Simulation summary

compound & symmetry & system & method & calculated E_g [eV] \\
\hline
Cs2SeCl4Br2 & I4/mmm & -1.5% biaxial strain in the (001) plane & DFT (r2SCAN) & 2.38 \\